{"formula": "amorphous Ge29Te61Se10", "xc": "r²SCAN with HSE06's shift", "remark": "a learned potential made the glass; this method failed a lab check: Tauc gap, between like materials", "calculated Tauc band gap [eV]": 0.702}
{"formula": "46.5SiO2–37.2HfO2–16.3Ta2O5 glass (mol%)", "xc": "r²SCAN with HSE06's shift", "remark": "a learned potential made the glass", "calculated Tauc band gap [eV]": 5.007, "refractive index at 633 nm": 1.854}
{"formula": "Al0.67Si0.26B0.07O0.684N0.631 glass", "xc": "r²SCAN with HSE06's shift", "remark": "a learned potential made the glass", "calculated Tauc band gap [eV]": 4.798, "refractive index at 633 nm": 1.848}
{"formula": "19B2O3–27.4GeO2–27.4ZrO2–26.2SiO2 glass (mol%)", "xc": "r²SCAN with HSE06's shift", "remark": "a learned potential made the glass", "calculated Tauc band gap [eV]": 5.692, "refractive index at 633 nm": 1.684}
{"formula": "Si34Se66 glass", "xc": "r²SCAN with HSE06's shift", "remark": "a learned potential made the glass; this method failed a lab check: Tauc gap, between like materials", "calculated Tauc band gap [eV]": 2.580}
{"formula": "Ge35Ga18Te26Se21 glass", "xc": "r²SCAN with HSE06's shift", "remark": "a learned potential made the glass; this method failed a lab check: Tauc gap, between like materials", "calculated Tauc band gap [eV]": 0.668}
{"formula": "amorphous As49Se51", "xc": "r²SCAN with HSE06's shift", "remark": "a learned potential made the glass; this method failed a lab check: Tauc gap, between like materials", "calculated Tauc band gap [eV]": 1.383}
{"formula": "amorphous Hf68Al32 oxynitride with 37% N", "xc": "r²SCAN with HSE06's shift", "remark": "a learned potential made the glass", "calculated Tauc band gap [eV]": 3.746, "refractive index at 633 nm": 2.231}
{"formula": "70.7ZrO2–22Ta2O5–7.3TiO2 glass (mol%)", "xc": "r²SCAN with HSE06's shift", "remark": "a learned potential made the glass", "calculated Tauc band gap [eV]": 4.700, "refractive index at 633 nm": 2.152}